Computed values

triclinic CrAl3Ca4SiBO14 (space group #1) / HSE06 / calculated Eg (direct): 3.90 eV
tetragonal ordered Hf0.5Zr0.5CuGe2 (space group #99) / r2SCAN / average interband dielectric loss factor ε″ over the 800–2500 nm band: 29
trigonal Hg2MgTl3F9 (space group #164) / r2SCAN shifted to the HSE06 gap / photon energy hν at the 1 per micron onset of direct absorption: 4.72 eV / calculated E_onset − Eg: 0.06 eV / photon energy hν at the 10 per micron onset of direct absorption: 5.14 eV / direct-transition absorption coefficient α(589 nm): 0.00 per μm / theoretical maximum power conversion efficiency of a 0.5 μm thick solar cell from direct absorption: 0.0 %
orthorhombic Bi4RbS6 (space group #63) / r2SCAN+rVV10 / mean atoms-in-molecules (AIM) charge on Rb: 0.82 e / mean atoms-in-molecules (AIM) charge on Bi: 1.24 e / mean atoms-in-molecules (AIM) charge on S: -0.96 e
rhombohedral NbHfCN (space group #160) / r2SCAN / magnitude of the N quadrupole coupling constant: 0.191 MHz / highest zero-field quadrupole resonance frequency of the N nuclei: 0.143 MHz
hexagonal GaAuMg (space group #189) / r2SCAN+rVV10 / compression modulus: 91 GPa
tetragonal NiBa2O4 (space group #139) / r2SCAN / site-resolved magnetic moment (Ni): 0.70 μ_B
orthorhombic PtPd2MgO6 (space group #65) / r2SCAN with spin–orbit coupling (remark: The undoped crystal's own electrons and holes change the coefficient by 10 μV/K or more up to 10²⁰ per cm³ at 300 K, up to 10²⁰ at 600 K and up to 10²¹ at 900 K, and the second set's often at heavier doping and lower temperature too. Those values hang on the gap, and on giving electrons and holes the same relaxation time. r2SCAN usually makes a gap too narrow. HSE06 gives these bands a gap of 0.32 eV) / Seebeck coefficient along c at zero doping and T = 300 K: 160 μV K⁻¹ / Seebeck coefficient along c at zero doping and T = 600 K: 150 μV K⁻¹ / Seebeck coefficient along c at zero doping and T = 900 K: 127 μV K⁻¹
orthorhombic PdAg2O2 (space group #71) / r2SCAN / average Ag vibrational frequency ωav: 95 cm⁻¹ / average Pd vibrational frequency ωav: 184 cm⁻¹ / average O vibrational frequency ωav: 379 cm⁻¹
orthorhombic PdF4 (space group #43), +2.4% biaxial strain in the (001) plane, other dimensions held / PBEsol (remark: without LO-TO splitting) / highest Γ-point phonon frequency: 656 cm⁻¹
orthorhombic CuYCaSe2S (space group #63), holes / r2SCAN with spin–orbit coupling / peak τ-scaled power factor σS²/τ at 300 K under the constraint abs(S) ≥ 100 μV K⁻¹: 6.9 ×10¹⁰ W/(m K² s)
anatase TiO2, Mg–Mg complex (Mg_Ti–Mg_Ti) / HSE06 (remark: the host may rearrange around Mg_Ti–Mg_Ti(0)) / binding energy Eb (Mg_Ti (q = 0) + Mg_Ti (q = 0) → (Mg_Ti–Mg_Ti) (q = 0), positive if bound): 0.93 eV
tetragonal HgLiRbS2 (space group #119) / r2SCAN+rVV10 / average volume per atom: 23.8 Å³ per atom
monoclinic YDy2K3Te6 (space group #12) / HSE06 (remark: 4f levels left out) / calculated band gap Eg: 1.93 eV
Y2Ni (space group C2/m) / r2SCAN / Y-4d N(EF) per eV per Y atom: 0.91 / Ni-3d N(EF) per eV per Ni atom: 0.29
Cr3Ta on amorphous ZrO2 / r2SCAN (remark: a learned potential made the glass) / Φm of the separated electrode: 4.037 eV / rigid work of separation: 3.433 J/m^2
triclinic C40H24CuN6O6 (space group #2) / r2SCAN+rVV10 shifted to the HSE06 gap / calculated E_onset − Eg: 0.08 eV / photon energy hν at the 10 per micron onset of direct absorption: 3.81 eV / direct-transition absorption coefficient α(589 nm): 0.00 per μm
monoclinic ScCeNaCl6 (space group #15) / r2SCAN+U shifted to the HSE06 gap / calculated E_onset − Eg: 0.11 eV / photon energy hν at the 10 per micron onset of direct absorption: 1.51 eV / direct-transition absorption coefficient α(589 nm): 0.49 per μm / theoretical maximum power conversion efficiency of a 0.5 μm thick solar cell from direct absorption: 21.1 %
Tl2NiGeO6 (space group C2/m) / r2SCAN+U / energy offset ΔE to the next same-spin valence band: 0.12 eV
tetragonal MoV3C4 (space group #139) / PBEsol / elastic stiffness coefficient c33: 722.2 GPa / elastic stiffness coefficient c44: 187.0 GPa / Hill-averaged Poisson ratio: 0.230 / vL (polycrystal): 9.686 km/s / speed of sound (shear waves, polycrystal): 5.735 km/s / ΘD (elastic): 905.1 K
tetragonal AuK3Cs2O2Te (space group #115), on the lattice of K3Rb2AuO2Te / PBEsol / calculated min. direct gap: 1.381 eV
monoclinic HgLa2C2 (space group #15) / r2SCAN / n(C 2p) per atom summed over filled states: 3.0 / DOS-weighted average of E − EF over occupied C 2p states: -4.15 eV
Pb2Gd2O7 (space group Fd-3m) / r2SCAN / maximum local spin magnetic moment μ_spin within a sphere: 6.87 μ_B / average spin splitting in the highest 1 eV of occupied states: 0.038 eV / splitting between spin-up and spin-down bands averaged over the bottom 1 eV of empty states: 0.006 eV / energy by which the best altermagnetic configuration is favored over the best non-altermagnetic one: 0.0 meV per magnetic atom
orthorhombic TlRb2I3 (space group #71), +1.5% biaxial strain in the (001) plane / LDA / average volume per atom: 43.3 Å³ per atom
orthorhombic HfAg2SrF8 (space group #47) / r2SCAN / K/μ: 3.15 / longitudinal wave speed cL: 4.17 km/s / transverse sound velocity: 1.97 km/s / average speed of sound: 2.21 km/s / characteristic Debye temperature Θ: 270 K / amorphous limit of the lattice thermal conductivity: 0.76 W/(m·K)
tetragonal Ga4InRhY (space group #123) / r2SCAN / mean atoms-in-molecules (AIM) basin volume for Y: 15.3 Å^3 / mean atoms-in-molecules (AIM) basin volume for Rh: 20.0 Å^3 / mean atoms-in-molecules (AIM) basin volume for In: 23.8 Å^3 / mean atoms-in-molecules (AIM) basin volume for Ga: 18.3 Å^3
hexagonal ScO (space group #176) / HSE06 / calculated band gap Eg: 0.00 eV
La3ScS6 (space group Pnnm) / r2SCAN / frequency ω of the strongest infrared-active mode: 191 cm⁻¹ / IR intensity of the most intense mode: 1514 km/mol / infrared intensity sum: 6380 km/mol / frequency of the highest polar LO mode: 396 cm⁻¹
half-Heusler SnPtTi / M11 / calculated band gap Eg: 5.63 eV
PbLuCuSe2S (space group Cmcm) / r2SCAN / E_hull: 12 meV atom⁻¹ / cohesive energy of the solid: 4.37 eV/atom / D_calc: 7.84 g cm⁻³ / ΔEf with SOC: -1.145 eV/atom
tetragonal AgW3V5Ti(0 0 1) (space group #129) / PET-MAD, on structures that it relaxed and DFT didn't (remark: on (001), next to Ag and Ti) / dissociative adsorption energy of H2O with fragments on neighboring sites, relaxed and evaluated with a machine-learned potential: -0.26 eV
InN(11-20)/LiH(100) / r2SCAN+rVV10 with HSE06 band edges / VBO (film relative to the substrate): 0.199 eV / CBO (film relative to the substrate): -3.08 eV